Computed values

crystal  symmetry  functional  unit-cell volume (24 atoms) [Å³]
NpAm(PO4)2  P-1  r²SCAN  296.6